GaAl₂N₂As (I4̄m2, tetragonal); LDA; unit cell volume 165.9 Å³; number of atoms in the cell 12; volume per atom 13.83 Å³